DFT results

titanium nickel silicide (Ti₃Ni₄Si₄) in Immm by DFT (r2SCAN) → cell volume (Z = 2) 281.4 Å³, volume per atom 12.79 Å³